DFT results

formula & symmetry & method & remark & result \\
\hline
orthorhombic NbPd2 & Immm, orthorhombic & SevenNet-l3i5 (machine-learned potential) & - & volume of the unit cell 96.33 Å³; number of atoms in the cell 6 \\
monoclinic Fe2Co2Al7 & C2/m, monoclinic & PET-OMat-S (machine-learned potential) & - & volume of the unit cell (22 atoms) 293.0 Å³ \\
monoclinic PbCO2Cl & C2/m, monoclinic & PBEsol & - & volume of the unit cell 321.5 Å³; number of atoms in the cell 20; volume per atom 16.07 Å³ \\
orthorhombic Au5Tl & Cmmm, orthorhombic & PBEsol & - & volume of the unit cell (12 atoms) 217.2 Å³ \\
monoclinic YScAl2O6 & P2_1/m, monoclinic & r2SCAN & - & volume of the unit cell 195.4 Å³; number of atoms in the cell 20 \\
rhombohedral Ta7V6 & R-3m, rhombohedral & r2SCAN & - & volume of the unit cell (hexagonal axes) 624.0 Å³; number of formula units Z 3; volume per atom 16.00 Å³ \\
orthorhombic BiGaAlAs3 & C222_1, orthorhombic & r2SCAN & - & volume of the unit cell (24 atoms) 644.0 Å³ \\
orthorhombic FeCo2B & Pnma, orthorhombic & r2SCAN & - & volume of the unit cell (16 atoms) 152.2 Å³; volume per atom 9.510 Å³ \\
trigonal CsRbZn2P2 & P-3m1, trigonal & vdW-DF3-opt2 & - & volume of the unit cell (6 atoms) 160.3 Å³ \\
RbLiCuAs & P21/m & HSE06 & - & volume of the unit cell (8 atoms) 208.0 Å³ \\
Ti6AlGeH2 & Fm-3m & PBEsol & - & volume of the unit cell (Z = 4) 515.6 Å³; volume per atom 12.89 Å³ \\
trigonal Ge5Si & P3m1, trigonal & SevenNet-l3i5 (machine-learned potential) & - & volume of the unit cell (Z = 1) 138.5 Å³ \\
CoIn(BO3)2 & R-3 & r²SCAN+U & - & volume of the unit cell (hexagonal axes, Z = 3) 273.3 Å³ \\
trigonal Ca2IrZn6 & P-3m1, trigonal & r²SCAN+rVV10+SOC & - & volume of the unit cell 157.0 Å³; number of atoms in the cell 9 \\
Ti3RuNiCu & P4mm & HSE12 & - & volume of the unit cell 84.20 Å³; number of atoms in the cell 6 \\
cubic Mn22GaB6 & F-43m, cubic & r2SCAN & - & volume of the unit cell (Z = 4) 1300 Å³ \\
rhombohedral InB4As5 & R3m, rhombohedral & rev-vdW-DF2 & - & volume of the unit cell (hexagonal axes, 30 atoms) 502.6 Å³; volume per atom 16.75 Å³ \\
hexagonal WTa3Se8 & P-6m2, hexagonal & rev-vdW-DF2 & - & volume of the unit cell (Z = 1) 261.5 Å³ \\
tetragonal CaSc2HfO6 & P4/mmm, tetragonal & PBE & - & volume of the unit cell (Z = 1) 125.8 Å³ \\
rhombohedral polonium (Po) & R-3m, rhombohedral & PET-MAD-S 1.6 (machine-learned potential) & - & volume of the unit cell (hexagonal axes) 110.3 Å³; number of atoms in the cell 3; volume per atom 36.78 Å³ \\
YAg & Pm-3m & optB88-vdW & - & volume of the unit cell (Z = 1) 47.99 Å³; volume per atom 24.00 Å³ \\
cubic CaPtSi & P2_13, cubic & r2SCAN & - & volume of the unit cell (Z = 4) 255.4 Å³ \\
schreibersite (triiron phosphide) & - & r²SCAN+rVV10 & - & volume of the unit cell (Z = 8) 360.0 Å³ \\
orthorhombic AuSb & Cmcm, orthorhombic & PET-OMAD-S (machine-learned potential) & doubtful: it relaxed to a cell whose proportions differ from the given one's by over 8% & volume of the unit cell 182.1 Å³; number of atoms in the cell 8; volume per atom 22.76 Å³ \\
vasilite (Pd16S7) & - & r2SCAN & - & volume of the unit cell (46 atoms) 725.9 Å³; volume per atom 15.78 Å³ \\
orthorhombic Sc7Cu2Te2 & Imm2, orthorhombic & r2SCAN & - & volume of the unit cell 486.2 Å³; number of formula units Z 2 \\
rhombohedral CaMnAsH & R-3m, rhombohedral & r2SCAN & - & volume of the unit cell (hexagonal axes) 451.4 Å³; number of formula units Z 6 \\
tetragonal TiCuP2 & P4/nmm, tetragonal & r2SCAN & - & volume of the unit cell 108.6 Å³; number of atoms in the cell 8 \\
BaScO3 & Pm-3m & r2SCAN & - & volume of the unit cell (5 atoms) 72.90 Å³ \\
rocksalt calcium selenide & Fm-3m, cubic & PBEsol & - & volume of the unit cell 205.6 Å³; number of atoms in the cell 8; volume per atom 25.70 Å³ \\
tetragonal FeNi5Cu2 & I4/mmm, tetragonal & r2SCAN & - & volume of the unit cell (16 atoms) 174.2 Å³; volume per atom 10.89 Å³ \\
trigonal Ga4B2As3Sb3 & P3m1, trigonal & HSE06 & - & volume of the unit cell (Z = 1) 271.8 Å³; volume per atom 22.65 Å³ \\